Calculated properties

NbS2Br2 in P-1 | r2SCAN+rVV10 | elastic constant C24: -0.7 GPa | elastic constant C25: -1.6 GPa | elastic constant C26: 11.6 GPa | elastic constant C34: 0.8 GPa | elastic constant C35: 0.0 GPa | elastic constant C36: 1.1 GPa
CdGaSbS in Pmn21 | r2SCAN+rVV10 | mass per unit volume: 5.24 g/cm³ | signed distance to the hull of all other phases (positive above): 17 meV per atom | cohesive energy: 3.04 eV atom⁻¹